Task: estimate the r²SCAN+rVV10 result for RbKGe$_2$Cl$_6$ in Pm, No. 6.
Answer: magnetic moment 0.00 μB per formula unit

Q: What does r²SCAN+U give for Li$_4$Mn$_5$O$_9$ in C2/m, No. 12 (remark: the magnetic order is undecided)?
A: The magnetic moment is 21.00 μB per formula unit.

Task: estimate the r²SCAN+rVV10 result for CdZn7P16 in Pc.
Answer: magnetic moment 0.00 μB per formula unit

Q: What does DFT (PBEsol) give for Ni$_2$Ir$_3$Zn$_3$ in P4/mmm, No. 123?
A: The magnetic moment is 0.00 μB per formula unit.

Q: What does r2SCAN meta-GGA give for Mn$_4$Ir$_7$Ge$_6$ in Im$\bar{3}$m, No. 229 (remark: the magnetic order is undecided)?
A: The magnetic moment is 18.48 μB per formula unit.

Q: What does r2SCAN meta-GGA give for CuZr$_{32}$Te$_{31}$ in Cm, No. 8 (remark: the magnetic order is undecided)?
A: The magnetic moment is 0.00 μB per formula unit.

Q: What does OFR2 give for Ca$_2$Cr$_2$O$_5$ in P4/mmm, No. 123 (remark: not the ground state)?
A: The magnetic moment is 6.00 μB per formula unit.

Q: What does r2SCAN meta-GGA give for PrAlH$_6$ in R$\bar{3}$m, No. 166 (remark: 4f moments left out)?
A: The magnetic moment is 0.00 μB per formula unit.

Task: estimate the LAK result for Bh-ordered CoPt.
Answer: magnetic moment 2.34 μB per formula unit

Task: estimate the DFT (PBEsol) result for MnCo2Al in Pm-3m (remark: another spin order may be lower).
Answer: magnetic moment 4.0 μB per formula unit

Task: estimate the r2SCAN meta-GGA result for SrCr$_2$Nb$_2$O$_9$ in Cmc2$_1$, No. 36 (remark: another spin order may be lower).
Answer: magnetic moment 6.01 μB per formula unit

Task: estimate the r2SCAN meta-GGA result for Gd$_3$BiTa$_{12}$O$_{36}$ in Cm, No. 8 (remark: the magnetic order is undecided).
Answer: magnetic moment 7.00 μB per formula unit

Q: What does r2SCAN meta-GGA give for CaHgIn$_6$ in Fm$\bar{3}$m, No. 225?
A: The magnetic moment is 0.00 μB per formula unit.

Q: What does HSE06 hybrid DFT give for magnesium iodide in Ibam, No. 72?
A: The magnetic moment is 0.00 μB per formula unit.

Task: estimate the DFT (PBEsol) result for W$_{24}$Mo$_7$Sn in Fm$\bar{3}$m, No. 225.
Answer: magnetic moment 0.00 μB per formula unit

Q: What does r2SCAN meta-GGA give for La16ThScZn18Si18 in P-6 (remark: the magnetic order is undecided)?
A: The magnetic moment is 2.44 μB per formula unit.

Task: estimate the r²SCAN+rVV10 result for K$_5$AuBi$_2$ in I4/mcm, No. 140.
Answer: magnetic moment 0.00 μB per formula unit

Q: What does DFT (PBEsol) give for TlCrVI$_6$ in P312, No. 149 (remark: another spin order may be lower)?
A: The magnetic moment is 6.00 μB per formula unit.

Task: estimate the r2SCAN meta-GGA result for Pd3Au in Pmmn.
Answer: magnetic moment 0.8 μB per formula unit

Q: What does HISS give for CrRh2 in C2/m (remark: another spin order may be lower)?
A: The magnetic moment is 1.71 μB per formula unit.

Task: estimate the r2SCAN meta-GGA result for Ca$_3$BN$_3$ in P6$_3$/m, No. 176.
Answer: magnetic moment 0.00 μB per formula unit

Q: What does r²SCAN+U give for RaCr(AsO$_4$)$_2$ in C2/m, No. 12?
A: The magnetic moment is 0.00 μB per formula unit.

Task: estimate the DFT (PBE) result for La$_2$Pd$_6$Cu$_3$Al$_8$ in R$\bar{3}$m, No. 166.
Answer: magnetic moment 0.00 μB per formula unit

Q: What does r2SCAN meta-GGA give for cubic indium oxide?
A: The magnetic moment is 0.00 μB per formula unit.

Q: What does HSE06 hybrid DFT give for TaON in Pca21?
A: The magnetic moment is 0.00 μB per formula unit.

Q: What does r2SCAN meta-GGA give for ThP$_2$ in Pnma, No. 62?
A: The magnetic moment is 0.00 μB per formula unit.

Task: estimate the r2SCAN meta-GGA result for Ti$_2$CN in Pmmn, No. 59.
Answer: magnetic moment 0.00 μB per formula unit

Q: What does r²SCAN+rVV10 give for PbZnTeO$_6$ in P312, No. 149?
A: The magnetic moment is 0.00 μB per formula unit.

Task: estimate the r2SCAN meta-GGA result for Ba3Ti2MnO9 in P63/mmc (remark: another spin order may be lower).
Answer: magnetic moment 3.0 μB per formula unit

Q: What does r2SCAN meta-GGA give for Hf$_2$SbN in P6$_3$/mmc, No. 194?
A: The magnetic moment is 0.00 μB per formula unit.

Task: estimate the rev-vdW-DF2 result for Mo$_3$N$_2$ in R$\bar{3}$m, No. 166.
Answer: magnetic moment 0.00 μB per formula unit

Task: estimate the r2SCAN meta-GGA result for Ca$_2$IrO$_4$ in P$\bar{6}$2m, No. 189 (remark: the magnetic order is undecided).
Answer: magnetic moment 0.33 μB per formula unit